Simulation summary

According to r2SCAN+U, RbCeIn2Cl6 (space group R3, no. 146) has a m*_DOS (electrons) of 40 m_0, a 300 K effective density of conduction-band states NC of 6.3e+21 per cm³, a CB1–CB2 separation within the CBM spin channel of 0.00 eV, an E_CBM(opposite spin) − E_CBM of 0.82 eV, a density-of-states mass md* for holes of 21 m_0 and a NV (300 K) of 2.4e+21 per cm³.

According to r2SCAN+rVV10, C13H9CoNO5 (space group C2/c, no. 15) has a m*_DOS (electrons) of 2.5 m_0, a 300 K effective density of conduction-band states NC of 9.7e+19 per cm³, a CB1–CB2 separation within the CBM spin channel of 0.00 eV, an E_CBM(opposite spin) − E_CBM of 0.27 eV, a hole effective mass of 8.1 m_0 and a density-of-states mass md* for holes of 5.7 m_0.

According to r2SCAN meta-GGA, Li3Y3MnS8 (space group R-3m) has a m*_DOS (electrons) of 0.92 m_0, a 300 K effective density of conduction-band states NC of 2.2e+19 per cm³, a CB1–CB2 separation within the CBM spin channel of 0.33 eV, a hole effective mass of 1.2 m_0, a density-of-states mass md* for holes of 3.4 m_0 and a NV (300 K) of 1.6e+20 per cm³.

At the r2SCAN+rVV10 level, Rb2NbSe2S (space group C2/m, no. 12) shows a m*_DOS (electrons) of 1.7 m_0, a 300 K effective density of conduction-band states NC of 5.7e+19 per cm³, an energy difference between the first and second conduction bands of 0.43 eV, a hole effective mass of 2.8 m_0, a density-of-states mass md* for holes of 6.1 m_0 and a NV (300 K) of 3.8e+20 per cm³.

At the r2SCAN meta-GGA level, K2Ti(IO3)6 (space group R-3, no. 148) shows a m*_DOS (electrons) of 6.2 m_0, a 300 K effective density of conduction-band states NC of 3.9e+20 per cm³, an energy difference between the first and second conduction bands of 0.00 eV, a hole effective mass of 7.2 m_0, a density-of-states mass md* for holes of 6.9 m_0 and a NV (300 K) of 4.6e+20 per cm³.

At the r2SCAN meta-GGA level, PrZnSbO (space group P4/nmm, no. 129) shows a m*_DOS (electrons) of 0.31 m_0, a 300 K effective density of conduction-band states NC of 4.4e+18 per cm³, an energy difference between the first and second conduction bands of 1.03 eV, a hole effective mass of 0.35 m_0, a density-of-states mass md* for holes of 2.5 m_0 and a NV (300 K) of 1e+20 per cm³.

According to r2SCAN meta-GGA, RbSc(SO4)2 (space group P-3m1, no. 164) has a m*_DOS (electrons) of 2.0 m_0, a 300 K effective density of conduction-band states NC of 7.1e+19 per cm³, an energy difference between the first and second conduction bands of 0.28 eV, a hole effective mass of 4.4 m_0, a density-of-states mass md* for holes of 17 m_0 and a NV (300 K) of 1.8e+21 per cm³.

According to r2SCAN meta-GGA, CaSO4 (space group I41/amd, no. 141) has a m*_DOS (electrons) of 0.57 m_0, a 300 K effective density of conduction-band states NC of 1.1e+19 per cm³, an energy difference between the first and second conduction bands of 0.64 eV, a hole effective mass of 3.8 m_0, a density-of-states mass md* for holes of 4.7 m_0 and a NV (300 K) of 2.5e+20 per cm³.

At the r2SCAN+rVV10 level, Rb2LiVSe4 (space group Fddd, no. 70) shows a m*_DOS (electrons) of 1.9 m_0, a 300 K effective density of conduction-band states NC of 6.8e+19 per cm³, an energy difference between the first and second conduction bands of 0.03 eV, a hole effective mass of 1.6 m_0, a density-of-states mass md* for holes of 3.0 m_0 and a NV (300 K) of 1.3e+20 per cm³.

At the r2SCAN+rVV10 level, PrSBr (space group P21/c, no. 14) shows a m*_DOS (electrons) of 1.3 m_0, a 300 K effective density of conduction-band states NC of 3.9e+19 per cm³, an energy difference between the first and second conduction bands of 0.08 eV, a hole effective mass of 1.1 m_0, a density-of-states mass md* for holes of 5.7 m_0 and a NV (300 K) of 3.4e+20 per cm³.

According to r2SCAN+rVV10, RbTlSnI4 (space group I4mm, no. 107) has a m*_DOS (electrons) of 0.71 m_0, a 300 K effective density of conduction-band states NC of 1.5e+19 per cm³, an energy difference between the first and second conduction bands of 0.00 eV, a hole effective mass of 0.12 m_0, a density-of-states mass md* for holes of 0.44 m_0 and a NV (300 K) of 7.4e+18 per cm³.

At the r2SCAN+U level, KNa2VF6 (space group P21/c, no. 14) shows a m*_DOS (electrons) of 13 m_0, a 300 K effective density of conduction-band states NC of 1.2e+21 per cm³, a CB1–CB2 separation within the CBM spin channel of 0.00 eV, an E_CBM(opposite spin) − E_CBM of 1.24 eV, a density-of-states mass md* for holes of 17 m_0 and a NV (300 K) of 1.8e+21 per cm³.

According to r2SCAN+rVV10, RbIrTe2 (space group R-3m) has a m*_DOS (electrons) of 0.93 m_0, a 300 K effective density of conduction-band states NC of 2.3e+19 per cm³, an energy difference between the first and second conduction bands of 1.14 eV, a hole effective mass of 1.1 m_0, a density-of-states mass md* for holes of 6.0 m_0 and a NV (300 K) of 3.7e+20 per cm³.

At the r2SCAN+rVV10 level, Y4RuCl4 (space group C2/c, no. 15) shows a m*_DOS (electrons) of 5.9 m_0, a 300 K effective density of conduction-band states NC of 3.6e+20 per cm³, an energy difference between the first and second conduction bands of 0.00 eV, a hole effective mass of 1.8 m_0, a density-of-states mass md* for holes of 4.5 m_0 and a NV (300 K) of 2.4e+20 per cm³.

According to r2SCAN+rVV10, Ca4BiS2 (space group Cmcm, no. 63) has a m*_DOS (electrons) of 0.59 m_0, a 300 K effective density of conduction-band states NC of 1.1e+19 per cm³, a CB1–CB2 separation within the CBM spin channel of 0.13 eV, a hole effective mass of 1.6 m_0, a density-of-states mass md* for holes of 2.5 m_0 and a NV (300 K) of 1e+20 per cm³.

At the r2SCAN meta-GGA level, Ag3ClF3 (space group P-1, no. 2) shows a m*_DOS (electrons) of 8.1 m_0, a 300 K effective density of conduction-band states NC of 5.8e+20 per cm³, a CB1–CB2 separation within the CBM spin channel of 1.40 eV, a hole effective mass of 3.2 m_0, a density-of-states mass md* for holes of 5.0 m_0 and a NV (300 K) of 2.8e+20 per cm³.